First-principles data

formula & symmetry & case & functional & result \\
\hline
Ti$_{2}$Pt$_{3}$S$_{3}$Se$_{7}$ & P3m1, #156 & +3.6% [11$\bar{2}$0]/[1$\bar{1}$00] shear strain & r²SCAN+D3(BJ) & electronic DOS in a window of about ±0.4 eV centered on the Fermi energy 0.222 states/eV per atom; E(ε) − E(0) 4.469 meV atom⁻¹; τ$_{shear}$ 1.919 GPa \\
SrAu$_{4}$Sb & F$\bar{4}$3m, #216 & neutral Sr-on-Sb antisite (SrSb), 24-atom simulation cell & LAK & electronic DOS in a window of about ±0.4 eV centered on the Fermi energy 0.215 states/eV per atom \\
ordered ZrTe$_{0.5}$S$_{0.5}$ & Pmc2$_{1}$, #26 & - & optB86b-vdW & electronic DOS in a window of about ±0.4 eV centered on the Fermi energy 0.493 states/eV per atom \\
Hf$_{2}$Zr$_{2}$Al$_{3}$ & Cmmm, #65 & - & HSEsol & electronic DOS in a window of about ±0.4 eV centered on the Fermi energy 0.393 states/eV per atom \\